Sr2NiAl4Ge2 (I4/mmm); r²SCAN; volume of the conventional unit cell (Z = 2) 370.3 Å³
PmRh4Bi (F-43m); r²SCAN; unit cell volume (24 atoms) 429.8 Å³
LiTiRhSn (F-43m); r²SCAN; unit cell volume (16 atoms) 246.7 Å³
AuCu3-type YIn3 (Pm-3m); PW91; unit cell volume 100.8 Å³; number of formula units Z 1